DFT results

Task: estimate the r²SCAN+U result for triclinic CdMn₂(P₂O₇)₂ [P-1].
Answer: electron mass 2° off the [11−1] direction 0.88 m_0

Q: What does r²SCAN+rVV10 give for triclinic C₁₂H₁₇Cl₃N₂Pd [P-1]?
A: The electron effective mass m* along a direction tilted 13° from the reciprocal axis b* is 6.4 m_0, the electron mass 15° off the [10−1] direction is 18 m_0 and the electron effective mass m* along a direction tilted 19° from the reciprocal axis a* is 33 m_0.

Q: What does r²SCAN give for rhombohedral Na₄Ce₃NpS₈ [R-3m]?
A: The in-plane (ab) electron effective mass is 1.2 m_0 and the effective mass of electrons along the crystallographic c axis is 1.1 m_0.

Q: What does r²SCAN+rVV10 give for monoclinic KNa₃U₂Se₆ [C2/m]?
A: The b-axis electron effective mass is 5.9 m_0 and the electron mass 17° off the [101] direction is 49 m_0.

Task: estimate the r²SCAN result for α-NiS [P6₃/mmc].
Answer: in-plane (ab) electron effective mass 0.73 m_0 and effective mass of electrons along the crystallographic c axis 0.87 m_0

Q: What does r²SCAN+rVV10 give for NpO2(CO3) [Imm2]?
A: The me* along a is 31 m_0 and the effective mass of electrons along the crystallographic c axis is 46 m_0.

Task: estimate the r²SCAN result for monoclinic YCuF₅ [C2/c].
Answer: electron effective mass m* along a direction tilted 14° from the reciprocal axis a* 18 m_0 and electron m* at 14° relative to the c axis 22 m_0

Q: What does r²SCAN give for orthorhombic Cs₂CeO₃ [Cmc2₁]?
A: The effective mass of electrons along the crystallographic c axis is 36 m_0.

Q: What does r²SCAN give for rhombohedral Li₄Sc₃PuS₈ [R-3m]?
A: The in-plane (ab) electron effective mass is 0.66 m_0 and the effective mass of electrons along the crystallographic c axis is 1.1 m_0.

Q: What does r²SCAN give for LiSr2CuP2 [P-6m2]?
A: The in-plane (ab) electron effective mass is 0.74 m_0 and the effective mass of electrons along the crystallographic c axis is 8.6 m_0.

Task: estimate the r²SCAN+rVV10 result for orthorhombic Rb₂MnS₃ [Cmce].
Answer: me* along a 0.49 m_0, effective mass of electrons along the crystallographic c axis 1.1 m_0 and b-axis electron effective mass 1.1 m_0

Task: estimate the r²SCAN+rVV10 result for fülöppite (Pb₃Sb₈S₁₅).
Answer: electron mass 13° off the [101] direction 0.48 m_0, electron effective mass along a direction 22° from [100] 1.0 m_0 and b-axis electron effective mass 1.2 m_0

Q: What does r²SCAN+rVV10 give for monoclinic C₂₆H₂₆F₂O₂Ti [C2]?
A: The effective mass of electrons along the crystallographic c axis is 17 m_0.

Task: estimate the r²SCAN result for Na3Ta3WN8 [R-3m].
Answer: in-plane (ab) electron effective mass 0.61 m_0 and effective mass of electrons along the crystallographic c axis 2.2 m_0

Task: estimate the r²SCAN+U result for triclinic YFe₂O₄ [P-1].
Answer: electron mass 9° off the [011] direction 34 m_0

Q: What does r²SCAN+rVV10 give for CsK3ZnSb2 [P63/mmc]?
A: The in-plane (ab) electron effective mass is 0.49 m_0 and the effective mass of electrons along the crystallographic c axis is 0.33 m_0.